{"compound": "Se2O2F2", "space_group": "C2", "method": "r2SCAN+rVV10", "exfoliation energy [meV/Å²]": 15.8, "exfoliation energy [meV/atom]": 44, "layer ionisation energy [eV]": 6.58, "layer electron affinity [eV]": 4.44}